When Co3Ni2Be4P (No. 65) is calculated with r2SCAN, the density is 6.77 g/cm^3, the signed distance to the hull of all other phases (positive above) is 45 meV/atom, the atomization energy per atom is 4.58 eV atom⁻¹ and the Fermi-level density of states is 0.31 per eV per atom.

When potassium fluoride (No. 221) is calculated with r2SCAN, the density is 3.00 g/cm^3, the signed distance to the hull of all other phases (positive above) is 57 meV/atom and the atomization energy per atom is 3.74 eV atom⁻¹. Experimentally, KF (Fm-3m) has a cohesive energy of 735 kJ/mol, or 3.81 eV per atom (atomization energy of the solid). Experimentally, KF (halite type, Fm-3m) has a density of 2.524 g/cm³ (X-ray density).